With HSE06, we obtain for LiNbO3-type MgTiO3 (R3c) a cell volume (hexagonal axes) of 303.6 Å³ and a number of atoms in the cell of 30.
Calculations on YAl2 (Fd-3m) with RPBE yield a unit cell volume of 498.9 Å³ and a number of formula units Z of 8.
Calculations on La₂Ru₂Cd (Immm) with PET-OMat-S (machine-learned potential) yield a unit cell volume of 236.8 Å³ and a number of formula units Z of 2.
Calculations on SrAs₂Sc₂O₇ (R32) with PBEsol yield a volume of the conventional unit cell (hexagonal axes, 36 atoms) of 638.8 Å³.
With r2SCAN, we obtain for Ni2Pd6B (Fm-3m) a unit-cell volume of 494.6 Å³, a number of atoms in the cell of 36 and a volume per atom of 13.74 Å³.
Calculations on Li₂CaSiO₄ (I-42m) with HSE06 yield a unit cell volume of 164.3 Å³ and a number of formula units Z of 2.
Calculations on In₂GaAlP₂As₂ (Cm) with r2SCAN yield a unit cell volume of 388.1 Å³, a number of formula units Z of 2 and a volume per atom of 24.25 Å³.
With r²SCAN+rVV10, we obtain for Sr₂Cu₃ (P-3m1) a volume of the unit cell of 132.2 Å³ and a number of formula units Z of 1.
With HSE06+D3, we obtain for RuPoBr6 (P-31c) a conventional cell volume of 464.0 Å³ and a number of formula units Z of 2.
Calculations on NaFeCuAs2 (I-4m2) with r2SCAN yield a volume of the conventional unit cell (Z = 2) of 184.8 Å³ and a volume per atom of 18.48 Å³.
Calculations on Ru₄Ni₅ (I4/mmm) with r²SCAN+rVV10 yield a unit cell volume of 212.6 Å³ and a number of atoms in the cell of 18.
With r²SCAN+rVV10, we obtain for Cs2OsO4Cl2 (C2) a unit cell volume (18 atoms) of 481.7 Å³.